Calculated properties

Compound; Symmetry; Method; Cell volume [Å³]; Number of formula units Z; Volume per atom [Å³]
tetragonal As4CdGa2Sn; I-42m; LDA; 393.5; 2; 24.59